Computed values

Compound & Space group & System & Theory & Remark & Result \\
\hline
Lu2Fe3Ru & P63/mmc & double counting: fixed, kelvin: 600 & PBEsol+DMFT at 600 K with a fixed double counting & - & proportion of states on the magnetic ions at the poorer edge of the DMFT band gap, defined as 0 if the gap is absent or set by a broad band 0.00 % \\
hexagonal Ta$_2$Mn$_3$Ru & No. 194 & - & PBEsol+DMFT at 600 K with a fixed double counting & - & proportion of states on the magnetic ions at the poorer edge of the DMFT band gap, defined as 0 if the gap is absent or set by a broad band 0.00 % \\
tetragonal MnPd$_2$Al$_6$ & No. 139 & double counting: fixed, bands: pbesol, kelvin: 600 & PBEsol+DMFT at 600 K with a fixed double counting & - & proportion of states on the magnetic ions at the poorer edge of the DMFT band gap, defined as 0 if the gap is absent or set by a broad band 0.00 % \\
tetragonal ZrNi$_4$As$_2$ & No. 136 & double counting: fixed, bands: r2scan, kelvin: 600 & r²SCAN+DMFT at 600 K with a fixed double counting & - & proportion of states on the magnetic ions at the poorer edge of the DMFT band gap, defined as 0 if the gap is absent or set by a broad band 0.00 % \\
monoclinic Ti$_3$CO & No. 15 & - & PBEsol+DMFT at 600 K with a fixed double counting & - & proportion of states on the magnetic ions at the poorer edge of the DMFT band gap, defined as 0 if the gap is absent or set by a broad band 0.00 % \\
orthorhombic Fe$_3$N$_2$S & No. 44 & j: 0.95, double counting: fixed, bands: pbesol, kelvin: 600 & PBEsol+DMFT at 600 K with J = 0.95 eV and a fixed double counting & - & proportion of states on the magnetic ions at the poorer edge of the DMFT band gap, defined as 0 if the gap is absent or set by a broad band 0.00 % \\
tetragonal MnGa$_2$ & No. 123 & double counting: fixed, bands: r2scan, kelvin: 600 & r²SCAN+DMFT at 600 K with a fixed double counting & - & proportion of states on the magnetic ions at the poorer edge of the DMFT band gap, defined as 0 if the gap is absent or set by a broad band 0.00 %; mean long-time local moment on manganese in dynamical mean-field theory 2.53 μ_B \\
Zr2TaFe6 & P-3m1 & double counting: fixed, bands: r2scan, kelvin: 600 & r²SCAN+DMFT at 600 K with a fixed double counting & - & proportion of states on the magnetic ions at the poorer edge of the DMFT band gap, defined as 0 if the gap is absent or set by a broad band 0.00 % \\
hexagonal Nb$_{12}$Mn$_{12}$Ge$_3$Si$_5$B$_4$ & No. 174 & double counting: fixed, bands: pbesol, kelvin: 600 & PBEsol+DMFT at 600 K with a fixed double counting & - & proportion of states on the magnetic ions at the poorer edge of the DMFT band gap, defined as 0 if the gap is absent or set by a broad band 0.00 % \\
olivine lithium manganese phosphate & - & - & PBEsol+DMFT at 600 K & - & proportion of states on the magnetic ions at the poorer edge of the DMFT band gap, defined as 0 if the gap is absent or set by a broad band 0.00 % \\
hexagonal molybdenum mononitride & No. 194 & - & PBEsol+DMFT at 600 K & - & proportion of states on the magnetic ions at the poorer edge of the DMFT band gap, defined as 0 if the gap is absent or set by a broad band 0.00 % \\
Fe2Ni3Zn & Cmmm & double counting: fixed, bands: r2scan, kelvin: 600 & r²SCAN+DMFT at 600 K with a fixed double counting & - & proportion of states on the magnetic ions at the poorer edge of the DMFT band gap, defined as 0 if the gap is absent or set by a broad band 0.00 %; mean long-time local moment on iron in dynamical mean-field theory 2.30 μ_B \\
rhombohedral ScTiN$_2$ & No. 166 & - & r²SCAN+DMFT at 600 K & - & proportion of states on the magnetic ions at the poorer edge of the DMFT band gap, defined as 0 if the gap is absent or set by a broad band 0.00 % \\
Zr3RuO & Cmcm & - & PBEsol+DMFT at 600 K with a fixed double counting & - & proportion of states on the magnetic ions at the poorer edge of the DMFT band gap, defined as 0 if the gap is absent or set by a broad band 0.00 % \\
perovskite GdTiO$_3$ & - & - & r²SCAN+DMFT at 600 K with a fixed double counting & - & proportion of states on the magnetic ions at the poorer edge of the DMFT band gap, defined as 0 if the gap is absent or set by a broad band 84 % \\
cubic Fe$_3$Ga$_3$Ge$_4$ & No. 229 & double counting: fixed, bands: pbesol, kelvin: 600 & PBEsol+DMFT at 600 K with a fixed double counting & - & proportion of states on the magnetic ions at the poorer edge of the DMFT band gap, defined as 0 if the gap is absent or set by a broad band 0.00 % \\
orthorhombic LiLaV$_2$O$_6$ & No. 65 & double counting: following, bands: pbesol, kelvin: 600 & PBEsol+DMFT at 600 K & - & proportion of states on the magnetic ions at the poorer edge of the DMFT band gap, defined as 0 if the gap is absent or set by a broad band 0.00 % \\
Na3Fe2IrAs3 & Pmmn & double counting: fixed, bands: r2scan, kelvin: 600 & r²SCAN+DMFT at 600 K with a fixed double counting & - & proportion of states on the magnetic ions at the poorer edge of the DMFT band gap, defined as 0 if the gap is absent or set by a broad band 0.00 % \\
orthorhombic Sm$_6$Co$_2$Ga & No. 71 & - & PBEsol+DMFT at 600 K with a fixed double counting & 4f levels left out & proportion of states on the magnetic ions at the poorer edge of the DMFT band gap, defined as 0 if the gap is absent or set by a broad band 0.00 % \\
MgScTi3V3N8 & R-3m & double counting: fixed, bands: r2scan, kelvin: 600 & r²SCAN+DMFT at 600 K with a fixed double counting & - & proportion of states on the magnetic ions at the poorer edge of the DMFT band gap, defined as 0 if the gap is absent or set by a broad band 0.00 % \\
tetragonal AcFeSiH & No. 129 & double counting: fixed, bands: pbesol, kelvin: 600 & PBEsol+DMFT at 600 K with a fixed double counting & - & proportion of states on the magnetic ions at the poorer edge of the DMFT band gap, defined as 0 if the gap is absent or set by a broad band 0.00 % \\
ThFe2B2 & Fddd & double counting: fixed, bands: pbesol, kelvin: 600 & PBEsol+DMFT at 600 K with a fixed double counting & - & proportion of states on the magnetic ions at the poorer edge of the DMFT band gap, defined as 0 if the gap is absent or set by a broad band 0.00 % \\
orthorhombic CrNiSi & No. 62 & double counting: fixed, bands: pbesol, kelvin: 600 & PBEsol+DMFT at 600 K with a fixed double counting & - & proportion of states on the magnetic ions at the poorer edge of the DMFT band gap, defined as 0 if the gap is absent or set by a broad band 0.00 % \\
monoclinic FeCo$_4$Ga & No. 12 & - & PBEsol+DMFT at 600 K with a fixed double counting & - & proportion of states on the magnetic ions at the poorer edge of the DMFT band gap, defined as 0 if the gap is absent or set by a broad band 0.00 %; mean long-time local moment on iron in dynamical mean-field theory 2.41 μ_B \\
NiNb8Si2Te8 & I222 & double counting: fixed, bands: pbesol, kelvin: 600 & PBEsol+DMFT at 600 K with a fixed double counting & - & proportion of states on the magnetic ions at the poorer edge of the DMFT band gap, defined as 0 if the gap is absent or set by a broad band 0.00 % \\
orthorhombic ZrTi$_2$O & No. 65 & - & r²SCAN+DMFT at 600 K with a fixed double counting & - & proportion of states on the magnetic ions at the poorer edge of the DMFT band gap, defined as 0 if the gap is absent or set by a broad band 0.00 % \\
cubic Fe$_4$GaS$_8$ & No. 216 & j: 1.05, double counting: fixed, bands: pbesol, kelvin: 600 & PBEsol+DMFT at 600 K with J = 1.05 eV and a fixed double counting & - & proportion of states on the magnetic ions at the poorer edge of the DMFT band gap, defined as 0 if the gap is absent or set by a broad band 0.00 % \\
Li4Ti9O20 & I41/a & - & PBEsol+DMFT at 600 K & - & proportion of states on the magnetic ions at the poorer edge of the DMFT band gap, defined as 0 if the gap is absent or set by a broad band 0.00 % \\
hexagonal Co$_3$GaGe$_2$ & No. 191 & - & PBEsol+DMFT at 600 K with a fixed double counting & - & proportion of states on the magnetic ions at the poorer edge of the DMFT band gap, defined as 0 if the gap is absent or set by a broad band 0.00 % \\
monoclinic MgV$_8$O$_{20}$ & No. 6 & - & PBEsol+DMFT at 600 K & - & proportion of states on the magnetic ions at the poorer edge of the DMFT band gap, defined as 0 if the gap is absent or set by a broad band 17 %; Z$_{DMFT}$ 0.00 \\
orthorhombic Y$_2$FeCo$_2$ & No. 71 & - & r²SCAN+DMFT at 600 K with a fixed double counting & - & proportion of states on the magnetic ions at the poorer edge of the DMFT band gap, defined as 0 if the gap is absent or set by a broad band 0.00 %; mean long-time local moment on iron in dynamical mean-field theory 1.85 μ_B \\